{"formula": "CsCl-type MgPd", "sg": "Pm-3m", "case": "+2% biaxial strain in the (001) plane, other dimensions held", "xc": "RPBE", "density of states within about 0.2 eV of the Fermi energy [states/eV per atom]": 0.426, "intraband plasma frequency ω_p (isotropic average) [eV]": 7.347, "intraband plasma energy for polarisation parallel to the basal plane [eV]": 7.523, "c-axis Drude plasma frequency [eV]": 6.984, "directionally averaged resistivity–mean free path product [10⁻¹⁶ Ω m²]": 8.551, "basal-plane ρλ [10⁻¹⁶ Ω m²]": 8.440}